Simulation summary

Within r²SCAN, calibrated, tetragonal LaFeRhSi2 [#129] (element: Fe) is found to have a ⁵⁷Fe isomer shift of 0.19 mm/s.